Calculated properties

SevenNet-l3i5 (machine-learned potential) run on normal spinel Ga2MgO4 finished: unit cell volume = 604.4 Å³, number of atoms in the cell = 56
r2SCAN+SOC run on Sr2CuGa (R3m) finished: unit cell volume (hexagonal axes) = 402.4 Å³, number of atoms in the cell = 12